At the r²SCAN+rVV10 level, MgTeO₄ (P2₁/c) shows a total magnetic moment of 0.00 μB/formula unit.

According to r2SCAN, Rh₂Ge₃O₁₀ (C2/m) has a total magnetic moment of 0.00 μB/formula unit.

At the r2SCAN level, Hf₂FeZn₃ (R-3m) shows a total magnetic moment of 0.00 μB/formula unit.

At the r2SCAN level, Ca₃ReN₃ (Cmcm) shows a total magnetic moment of 0.00 μB/formula unit.